| formula | space group | functional | Drude plasma frequency [eV] | r.m.s. Fermi speed [×10⁵ m/s] | product of resistivity and mean free path [×10⁻¹⁶ Ω m²] | lowest Drude plasma frequency [eV] | maximum plasma energy ħω_p [eV] | resistivity × MFP along the best axis [×10⁻¹⁶ Ω m²] |
|---|---|---|---|---|---|---|---|---|
| Ca₂Cu₂Au | C2/m | r²SCAN | 3.91 | 5.43 | 19.0 | 3.42 | 4.21 | 16.8 |
| Y₃Fe₂Al₄ | P1̄ | r²SCAN | 2.61 | 2.82 | 22.8 | 2.35 | 2.86 | 18.8 |
| Ca2ScMgO | P4/mmm | r²SCAN | 2.79 | 3.82 | 27.5 | 2.25 | 3.64 | 19.9 |
| Sr₃RuO₆ | R3̄ | r²SCAN | 0.75 | 0.80 | 75.7 | 0.49 | 0.85 | 60.6 |